PdSn$_2$ in Pnnm
functional: HSE
unit-cell volume: 134.9 Å³
number of atoms in the cell: 6

ordered In$_{0.625}$Ga$_{0.375}$S in Cm
functional: rev-vdW-DF2
unit cell volume: 787.0 Å³
number of atoms in the cell: 32

FeIn$_4$ in Im$\bar{3}$m
functional: r²SCAN
cell volume (10 atoms): 236.0 Å³

InBSF4 in F-43m
functional: GGA-PBEsol
cell volume V: 349.0 Å³
number of formula units Z: 4

O$_9$ReW$_2$ in P$\bar{3}$m1
functional: LDA
unit-cell volume (Z = 1): 161.6 Å³

C$_3$GeSi$_2$ in Cmc2$_1$
functional: HSE06+D3
cell volume (Z = 4): 253.2 Å³
volume per atom: 10.55 Å³

N$_2$ScTi in P4/mmm
functional: GGA-PBEsol
volume of the unit cell: 40.61 Å³
number of formula units Z: 1

Al$_2$Cu$_2$Pt in P3m1
functional: r²SCAN
unit cell volume (Z = 1): 73.30 Å³
volume per atom: 14.66 Å³